DFT results

Crystal  Space group  Method  Result
V<sub>2</sub>Fe<sub>3</sub>Ge<sub>2</sub> (vanadium iron germanide)  R3m  r2SCAN  single-crystal elastic constant C11 400 GPa; single-crystal elastic constant C12 151 GPa; single-crystal elastic constant C13 136 GPa; single-crystal elastic constant C33 395 GPa; single-crystal elastic constant C44 113 GPa; single-crystal elastic constant C14 2.5 GPa
CaCuScTe<sub>3</sub> (calcium copper scandium telluride)  P2<sub>1</sub>/m  r2SCAN+rVV10  single-crystal elastic constant C44 25.0 GPa; single-crystal elastic constant C55 21.4 GPa; single-crystal elastic constant C66 34.8 GPa; single-crystal elastic constant C15 -4.3 GPa; single-crystal elastic constant C25 -2.5 GPa; single-crystal elastic constant C35 5.4 GPa
Mg-Rh-Au compound Mg<sub>6</sub>RhAu<sub>5</sub>  Cmmm  r2SCAN  single-crystal elastic constant C44 58.2 GPa; single-crystal elastic constant C55 60.5 GPa; single-crystal elastic constant C66 7.0 GPa
kieserite-type MnSeO<sub>4</sub>·H<sub>2</sub>O  -  r2SCAN+U  single-crystal elastic constant C44 17.5 GPa; single-crystal elastic constant C55 28.2 GPa; single-crystal elastic constant C66 14.8 GPa; single-crystal elastic constant C15 -23.0 GPa; single-crystal elastic constant C25 -8.2 GPa; single-crystal elastic constant C35 -7.8 GPa
Cs<sub>3</sub>ScSb<sub>2</sub> (cesium scandium antimonide)  Ibam  r2SCAN+rVV10  single-crystal elastic constant C44 5.3 GPa; single-crystal elastic constant C55 6.3 GPa; single-crystal elastic constant C66 4.1 GPa
Fe-Rh-Zn compound FeRh<sub>6</sub>Zn  P4/mmm  r2SCAN  single-crystal elastic constant C11 305 GPa; single-crystal elastic constant C12 209 GPa; single-crystal elastic constant C13 199 GPa; single-crystal elastic constant C33 305 GPa; single-crystal elastic constant C44 136 GPa; single-crystal elastic constant C66 144 GPa
LiWF<sub>6</sub> (lithium tungsten fluoride)  P-1  r2SCAN+U  single-crystal elastic constant C11 37.1 GPa; single-crystal elastic constant C12 -6.9 GPa; single-crystal elastic constant C13 13.9 GPa; single-crystal elastic constant C22 32.2 GPa; single-crystal elastic constant C23 13.2 GPa; single-crystal elastic constant C33 62.5 GPa
La-Rh-Pt-In compound La<sub>3</sub>RhPt<sub>2</sub>In<sub>3</sub>  P-62m  r2SCAN  single-crystal elastic constant C11 122 GPa; single-crystal elastic constant C12 65.7 GPa; single-crystal elastic constant C13 82.6 GPa; single-crystal elastic constant C33 119 GPa; single-crystal elastic constant C44 42.8 GPa
V-Pd-Pt compound V<sub>2</sub>PdPt<sub>9</sub>  P4/mmm  r2SCAN  single-crystal elastic constant C11 356 GPa; single-crystal elastic constant C12 207 GPa; single-crystal elastic constant C13 198 GPa; single-crystal elastic constant C33 347 GPa; single-crystal elastic constant C44 108 GPa; single-crystal elastic constant C66 129 GPa
Sc-Ni-Pt compound Sc<sub>12</sub>Ni<sub>6</sub>Pt  Im-3  r2SCAN  single-crystal elastic constant C11 118 GPa; single-crystal elastic constant C12 73.4 GPa; single-crystal elastic constant C44 23.1 GPa
Bi<sub>2</sub>SbSe<sub>3</sub>  P-3m1  r2SCAN+rVV10  single-crystal elastic constant C11 85.8 GPa; single-crystal elastic constant C12 25.3 GPa; single-crystal elastic constant C13 22.9 GPa; single-crystal elastic constant C33 33.0 GPa; single-crystal elastic constant C44 21.3 GPa; single-crystal elastic constant C14 11.7 GPa
Cu<sub>4</sub>FeGe<sub>2</sub>S<sub>7</sub>  C2  r2SCAN  single-crystal elastic constant C46 -2.2 GPa
Ca-La-Y compound CaLa<sub>5</sub>Y<sub>6</sub>  C2/m  r2SCAN  single-crystal elastic constant C46 9.8 GPa
CsHgAlF<sub>6</sub> (cesium mercury aluminum fluoride)  Imma  r2SCAN  single-crystal elastic constant C11 63.1 GPa; single-crystal elastic constant C12 25.7 GPa; single-crystal elastic constant C13 30.3 GPa; single-crystal elastic constant C22 98.9 GPa; single-crystal elastic constant C23 22.2 GPa; single-crystal elastic constant C33 67.1 GPa
Ba2NiTe4O10Cl2  P-1  r2SCAN+U  single-crystal elastic constant C11 81.9 GPa; single-crystal elastic constant C12 21.7 GPa; single-crystal elastic constant C13 34.0 GPa; single-crystal elastic constant C22 75.1 GPa; single-crystal elastic constant C23 25.6 GPa; single-crystal elastic constant C33 61.0 GPa
C<sub>3</sub>H<sub>7</sub>FeN<sub>2</sub>O<sub>2</sub>S  P-1  r2SCAN+rVV10  single-crystal elastic constant C45 -1.7 GPa; single-crystal elastic constant C46 -1.1 GPa; single-crystal elastic constant C56 -0.8 GPa